Computed values

According to r2SCAN+rVV10, ZnC$_4$N$_2$H$_4$I$_2$ (space group P2$_1$/m, no. 11) has a shear modulus of 5.3 GPa, a Young's modulus of 13.7 GPa, a Poisson ratio of 0.31, a density of 3.11 g/cm³, a hydrostatic bulk modulus of 11.6 GPa and a universal anisotropy index of 4.8. At the HSE level, the Al 2p3/2 core level of Al4Sb3As (space group P-43m) shows a binding energy from the valence band top of 72.93 eV. According to r2SCAN+rVV10 with HSE06 band edges, substitutional vanadium on the Ga site in gallium aluminum antimonide (GaAlSb$_2$) (space group R3m, no. 160) has a zero phonon line (hole capture at charge -1) of 0.83 eV, a relaxation energy (hole capture at charge -1) of 0.11 eV, a mean phonon energy (hole capture at charge -1) of 19 meV, a lower bound on the Huang Rhys factor (hole capture at charge -1) of 6.0, a classical barrier to nonradiative capture (hole capture at charge -1) of 1.15 eV and an emission peak if radiative (hole capture at charge -1) of 0.72 eV. At the r2SCAN+rVV10 level, BPTeSe$_3$ (space group P1, no. 1) (remark: without spin-orbit coupling) shows a calculated band gap of 0.10 eV. According to r²SCAN, the Mg-Ru-Al compound MgRuAl$_4$ (space group Pmma, no. 51) has an electrons per atom (filled shells, Ru 4d) of 7.8, a band centre from the Fermi level (filled shells, Ru 4d) of -2.75 eV, an electrons per atom (filled shells, Al 3p) of 2.3 and a band centre from the Fermi level (filled shells, Al 3p) of -3.72 eV. According to r2SCAN+rVV10 and HSE06, C$_{10}$H$_{10}$CuN$_6$O$_6$ (space group P$\bar{1}$, no. 2) has a static dielectric constant of 3.6. According to r2SCAN+rVV10, Ba4Se3S (space group R-3m) has an energy above hull of 3 meV/atom, a cohesive energy of 4.92 eV/atom and a density of 4.83 g/cm³. At the r²SCAN level, the La-Co-Tl compound La$_6$Co$_{13}$Tl (space group I4/mcm, no. 140) shows a calculated band gap of 0.00 eV. At the SevenNet-0+D3(BJ) (machine-learned potential) level, Sb$_2$OSTe (space group C2/m, no. 12) shows a bulk modulus of 24 GPa. At the r2SCAN+rVV10 level, La$_4$BiTeS$_2$ (space group Imma, no. 74) shows a colour CIELAB (L*) of 58, a colour CIELAB (a*) of -2, a colour CIELAB (b*) of -4 and a colour CIELAB (C*) of 5. At the r²SCAN level, the Zn-Ag compound ZnAg$_3$ (space group Pmmm, no. 47) shows a resistivity at 300 K of 4.0 μΩ cm. According to r2SCAN+rVV10, Zn$_2$TeSe (space group P$\bar{4}$m2, no. 115) has an electron mass (in the ab plane) of 0.14 m_e and an electron mass (along c) of 0.13 m_e.